| formula | space group | method | result |
|---|---|---|---|
| SrCaMnSe3 | Cmcm | r2SCAN+rVV10 | size of the Ca NMR quadrupolar coupling C_Q 0.836 MHz; highest zero-field quadrupole resonance frequency of the Ca nuclei 0.179 MHz; zz component of the Mn electric-field-gradient tensor in its principal axis system -2.22 ×10²¹ V/m²; η of the EFG at Mn 0.95; size of the Mn NMR quadrupolar coupling C_Q 17.7 MHz; highest zero-field quadrupole resonance frequency of the Mn nuclei 4.73 MHz |
| Zr4Ni2S | C2/m | DFT-r2SCAN | size of the S NMR quadrupolar coupling C_Q 1.89 MHz; highest zero-field quadrupole resonance frequency of the S nuclei 1.07 MHz |
| SrPdIn2Sn | I4mm | DFT-r2SCAN | size of the Pd NMR quadrupolar coupling C_Q 56.5 MHz; highest zero-field quadrupole resonance frequency of the Pd nuclei 16.9 MHz; zz component of the In electric-field-gradient tensor in its principal axis system 8.85 ×10²¹ V/m²; η of the EFG at In 0.05; size of the In NMR quadrupolar coupling C_Q 165 MHz; highest zero-field quadrupole resonance frequency of the In nuclei 27.5 MHz |
| Rb4SrBr6 | R-3c | r2SCAN+rVV10 | size of the Br NMR quadrupolar coupling C_Q 17.5 MHz; highest zero-field quadrupole resonance frequency of the Br nuclei 10.1 MHz |
| RbCuHgSe2 | P2/c | r2SCAN+rVV10 | size of the Cu NMR quadrupolar coupling C_Q 47.7 MHz; highest zero-field quadrupole resonance frequency of the Cu nuclei 24.5 MHz; zz component of the Se electric-field-gradient tensor in its principal axis system 17.1 ×10²¹ V/m²; η of the EFG at Se 0.44 |
| Mo2NiPt8 | C2/m | DFT-r2SCAN | size of the Ni NMR quadrupolar coupling C_Q 20.7 MHz; highest zero-field quadrupole resonance frequency of the Ni nuclei 11.2 MHz |
| Ba4SrCl10 | I4/m | r2SCAN+rVV10 | size of the Sr NMR quadrupolar coupling C_Q 0.135 MHz; highest zero-field quadrupole resonance frequency of the Sr nuclei 0.022 MHz |
| K2PuAl2Sb4 | C2/m | r2SCAN+rVV10 | size of the Al NMR quadrupolar coupling C_Q 2.89 MHz; highest zero-field quadrupole resonance frequency of the Al nuclei 0.862 MHz |
| KReO4 | I41/a | DFT-r2SCAN | size of the Re NMR quadrupolar coupling C_Q 181 MHz; highest zero-field quadrupole resonance frequency of the Re nuclei 54.2 MHz; zz component of the O electric-field-gradient tensor in its principal axis system 2.95 ×10²¹ V/m²; η of the EFG at O 0.18; size of the O NMR quadrupolar coupling C_Q 1.82 MHz; highest zero-field quadrupole resonance frequency of the O nuclei 0.544 MHz |
| InTaOI4 | C2 | r2SCAN+rVV10 | size of the Ta NMR quadrupolar coupling C_Q 4985 MHz; highest zero-field quadrupole resonance frequency of the Ta nuclei 1068 MHz; zz component of the O electric-field-gradient tensor in its principal axis system -1.18 ×10²¹ V/m²; η of the EFG at O 0.07; size of the O NMR quadrupolar coupling C_Q 0.729 MHz; highest zero-field quadrupole resonance frequency of the O nuclei 0.219 MHz |
| TmZnAl | P63/mmc | DFT-r2SCAN | size of the Al NMR quadrupolar coupling C_Q 8.52 MHz; highest zero-field quadrupole resonance frequency of the Al nuclei 2.56 MHz |
| CaZnSiO4·H2O | Cc | DFT-r2SCAN | size of the Zn NMR quadrupolar coupling C_Q 10.6 MHz; highest zero-field quadrupole resonance frequency of the Zn nuclei 3.07 MHz; zz component of the Si electric-field-gradient tensor in its principal axis system 1.44 ×10²¹ V/m²; η of the EFG at Si 0.95 |
| NaV3(SO4)2(OH)6 | R-3m | r2SCAN+U | size of the V NMR quadrupolar coupling C_Q 7.12 MHz; highest zero-field quadrupole resonance frequency of the V nuclei 1.47 MHz; zz component of the H electric-field-gradient tensor in its principal axis system 3.70 ×10²¹ V/m²; η of the EFG at H 0.06; size of the H NMR quadrupolar coupling C_Q 0.255 MHz; highest zero-field quadrupole resonance frequency of the H nuclei 0.195 MHz |
| BaPuTiO6 | P-31c | r2SCAN+U | size of the Ti NMR quadrupolar coupling C_Q 1.70 MHz; highest zero-field quadrupole resonance frequency of the Ti nuclei 0.364 MHz; zz component of the O electric-field-gradient tensor in its principal axis system 3.04 ×10²¹ V/m²; η of the EFG at O 0.81; size of the O NMR quadrupolar coupling C_Q 1.88 MHz; highest zero-field quadrupole resonance frequency of the O nuclei 0.514 MHz |
| ZrPd5Zn | P4/mmm | DFT-r2SCAN | size of the Zn NMR quadrupolar coupling C_Q 4.22 MHz; highest zero-field quadrupole resonance frequency of the Zn nuclei 1.27 MHz |
| Ca2ZrPt7P3 | I-4m2 | DFT-r2SCAN | size of the Zr NMR quadrupolar coupling C_Q 1.49 MHz; highest zero-field quadrupole resonance frequency of the Zr nuclei 0.448 MHz |